First-principles data

Task: estimate the r2SCAN result for AlGa2Y in No. 164.
Answer: volume of the conventional unit cell (Z = 3) 229.9 Å³ and volume per atom 19.16 Å³

Q: What does r2SCAN+rVV10 give for AuRbTe2 in No. 127?
A: The volume of the conventional unit cell (Z = 2) is 277.9 Å³.

Task: estimate the r2SCAN+rVV10 result for Al2ClF5 in No. 63.
Answer: volume of the conventional unit cell (32 atoms) 507.2 Å³

Q: What does LDA give for AuAlS2 in Pccm?
A: The volume of the conventional unit cell is 166.3 Å³ and the number of atoms in the cell is 8.

Q: What does HSE06 give for Cu2HfSe2Te in C2/m?
A: The volume of the conventional unit cell is 564.8 Å³, the number of formula units Z is 4 and the volume per atom is 23.53 Å³.

Task: estimate the r2SCAN result for GeN2SiV4 in No. 187.
Answer: volume of the conventional unit cell 92.56 Å³ and number of atoms in the cell 8

Task: estimate the r2SCAN result for BaSr3Ga2Nb2O12 in P42/mcm.
Answer: volume of the conventional unit cell 499.6 Å³ and number of formula units Z 2

Task: estimate the HSE06 result for MnSnF6 in P-1 (remark: not the ground state).
Answer: volume of the conventional unit cell (Z = 1) 129.2 Å³